DFT results

| crystal | space group | system | functional | remark | trap level Et − Ev (-/3-) [eV] | trap depth Ec − Et (-/3-) [eV] |
|---|---|---|---|---|---|---|
| orthorhombic La2 O9 Se3 | Pnma, No. 62 | missing La atom | r2SCAN with HSE06 band edges | further charges may be stable | 1.93 | 3.12 |